Computed values

* Bi2CuPtO6 [P21/c, No. 14]: r2SCAN shifted to the HSE06 gap calculated optical absorption onset relative to E_g 0.04 eV, absorption threshold for vertical transitions at α = 10 μm⁻¹ 2.32 eV, α at 589 nm (direct transitions only) 4.4 per μm, theoretical maximum power conversion efficiency of a 0.5 μm thick solar cell from direct absorption 21.5 %
* Co3Rh2Ir4 [C2/m, No. 12]: DFT-r2SCAN normalized volume derivative of the magnetic moment, (V/M)(dM/dV) 1.16, bulk modulus B 280 GPa
* Pb3SI3Br [P21/m]: DFT-HSE06 electronic contribution to the dielectric constant 6.41, refractive index n 2.53, optical anisotropy Δn 0.165, sub-bandgap reflectance 0.188, electronic polarizability volume 42.8 Å³ per formula unit
* CaAu3InAl [C2/c]: DFT-r2SCAN ħω_p 4.34 eV, Fermi velocity v_F (rms) 6.73 ×10⁵ m/s, product of resistivity and mean free path 19.1 ×10⁻¹⁶ Ω m², smallest principal plasma frequency 3.01 eV, largest principal plasma frequency 5.96 eV, ρλ product along the best axis 11.0 ×10⁻¹⁶ Ω m²
* K2TcO4 [C2/m, No. 12]: DFT-r2SCAN average volume per atom 18.0 Å3/atom
* GaAlN2 [P3m1], N on Al's site: r2SCAN with HSE06 band edges charge-state transition level (2+/+) referenced to the VBM 0.84 eV, charge-state transition level (2+/+) under the CBM 3.37 eV, charge-state transition level (+/0) referenced to the VBM 1.93 eV, charge-state transition level (+/0) under the CBM 2.28 eV, charge-state transition level (0/-) referenced to the VBM 2.46 eV, charge-state transition level (0/-) under the CBM 1.75 eV
* Lu3RuO7 [Amm2, No. 38]: DFT-HSE06 calculated band gap 2.44 eV
* Cs3TlIn2I6 [C2/m, No. 12]: r2SCAN+rVV10 E_above_hull 63 meV atom⁻¹, cohesive energy of the solid 2.69 eV/atom, density 4.54 g/cm3, formation enthalpy with spin-orbit coupling -1.106 eV/atom